Computed values

Crystal	Symmetry	Method	Result
C5H6N4OS	C2/c	r2SCAN+rVV10 shifted to the HSE06 gap	long-wavelength index of refraction 1.91; ε_inf 3.63; optical constant n at 589 nm 2.00; birefringence in the long-wavelength limit 0.429; optical birefringence at 589 nm 0.549; Abbe number 11
K2LiIrF6	Fm-3m	r²SCAN	bulk modulus K 56 GPa